orthorhombic LaRuB₄ in Pbam, no. 55 / r2SCAN meta-GGA / average partial charge on lanthanum by Bader partitioning: 1.60 e / average partial charge on ruthenium by Bader partitioning: 0.10 e / average partial charge on boron by Bader partitioning: -0.43 e
rhombohedral Zr₃C₂ in R-3m, no. 166, no spin / r2SCAN meta-GGA / density ρ: 6.29 g/cm³ / cohesive energy per atom: 7.31 eV per atom / DOS at E_F: 0.364 per eV per atom
BaCaGa4O8 in Imm2, electrons / r2SCAN + spin-orbit coupling / thermopower S with 1e+18 carriers/cm³ at 600 K: -457 μV K⁻¹ / thermopower S with 1e+19 carriers/cm³ at 600 K: -263 μV K⁻¹ / thermopower S with 1e+20 carriers/cm³ at 600 K: -100 μV K⁻¹
K4IrS4 in C2/m / DFT (PBEsol) (remark: not the ground state) / incompressibility: 21 GPa
trigonal NaBaCuF₆ in P312, no. 149 / r2SCAN shifted to the HSE06 gap / n_o(589 nm): 1.53 / refractive index along the c axis at 589 nm: 1.54
TiSi2-type TiGe₂, (131)-oriented surface, TiGe₂-terminated, with TiGe₂ beneath / r2SCAN meta-GGA / WF: 4.32 eV
monoclinic VMnSe₅ in P2₁/m, no. 11, on the lattice of NbMnSe5 / rVV10 / magnetic moment: 0.57 μB/atom
tetragonal Ba₂Ag₃Zn₄Ga in P-4m2, no. 115 / r2SCAN meta-GGA / average volume of barium atoms by Bader partitioning: 27.0 Å^3 / average volume of silver atoms by Bader partitioning: 25.2 Å^3 / average volume of zinc atoms by Bader partitioning: 19.5 Å^3 / average volume of gallium atoms by Bader partitioning: 22.7 Å^3
wurtzite BeO in P6₃mc, no. 186, Cu_Be / HSE06 hybrid DFT / E_ZPL (electron capture, initial charge 0): 5.45 eV / Franck–Condon relaxation energy on electron trapping by the 0 charge state: 1.05 eV / mean phonon energy E_ph for capture of an electron by the 0 charge state: 109 meV / S (Huang–Rhys, lower bound) for e⁻ capture at q = 0: 9.6 / classical barrier for electron capture by multiphonon emission at a center of charge 0: 4.62 eV / vertical emission energy for radiative electron capture by the 0 state: 4.40 eV
monoclinic OsRh₇Ge₄ in Pm, no. 6 / r2SCAN meta-GGA / magnetic moment: 0.00 μB/atom
hexagonal Hf₃Fe₂Zn₃ in P-62m, no. 189 / r2SCAN meta-GGA / real dielectric function ε_1(633 nm): -4.6 / ε_2 at 633 nm: 22
tetragonal Er₂Ge₂O₇, Erᵢ, in the growth that favours it most / r2SCAN with HSE06 band edges / ΔH_f (E_F = E_VBM + E_g/2): 2.99 eV
orthorhombic BaCuCmTe₃ in Cmcm, no. 63 / HSE06 hybrid DFT / calculated smallest direct gap: 1.48 eV
monoclinic Ir₂Ni₈Zn in C2/m, no. 12, (100)-oriented surface, 12.2 Å film / DFT (PBEsol) / surface energy σ: 3.40 J/m²
BaCr4Sb2O12 in I4/m, 121Sb Mössbauer spectrum / r2SCAN meta-GGA / δ(Sb) relative to InSb: 7.33 mm/s / e²qQ for Sb: -2.16 mm/s / principal EFG component V_zz at the Sb site: 4.93 ×10²¹ V/m² / electric field gradient asymmetry η at the antimony nucleus: 0.30
orthorhombic BaCO₃ in Ama2, no. 40, K_Ba, 12.5% K / r2SCAN meta-GGA / total magnetic moment per cell: 1 Bohr magnetons / max. atomic spin moment m_s: 0.053 Bohr magnetons
trigonal BiRu₂O₆ in P-31m, no. 162, (10-11)-oriented surface, O-terminated, with O and Ru beneath, from the bulk band edges / r2SCAN meta-GGA / surface IP: 5.93 eV
tetragonal LaRh₂Ga₂ in I4/mmm, no. 139 / r2SCAN meta-GGA / principal EFG component V_zz at the Ga site: 1.70 ×10²¹ V/m² / electric field gradient asymmetry η at the gallium nucleus: 0.00 / Ga quadrupolar coupling constant C_Q (absolute value): 7.05 MHz / highest nuclear quadrupole resonance frequency of gallium: 3.52 MHz
trigonal Cs₃P₂Cl₉ in P-3m1, no. 164 / r2SCAN+rVV10 / E_f: -1.51 eV per atom
trigonal NaBaNpCl₆ in P-31c, no. 163 / r2SCAN+rVV10 shifted to the HSE06 gap / n_o(589 nm): 1.67 / refractive index along the c axis at 589 nm: 1.66
orthorhombic BaIn₃Ga in Cmcm, no. 63 / r2SCAN meta-GGA / occupation n_4s per Ga atom: 1.1 / E_F-referenced center of mass of the occupied Ga 4s partial DOS: -6.60 eV / occupation n_4p per Ga atom: 2.4 / E_F-referenced center of mass of the occupied Ga 4p partial DOS: -2.92 eV
tetragonal SrCe(AsO₄)₂ in I-4, no. 82 / r2SCAN meta-GGA / E_hull: 0.0 meV per atom / cohesive energy per atom: 5.23 eV per atom / density ρ: 5.52 g/cm³
hexagonal Ti₂Ta₃Ru in P6₃/mmc, no. 194 / r2SCAN meta-GGA / optical reflectivity R at 450 nm: 52 % / optical reflectivity R at 550 nm: 54 % / optical reflectivity R at 633 nm: 65 % / optical reflectivity R at 650 nm: 66 %
half-Heusler VRuSb in F-43m, As on Sb's site, in the growth that favours it most / r2SCAN with HSE06 band edges / formation energy (charge 0, Fermi level at VBM): 0.33 eV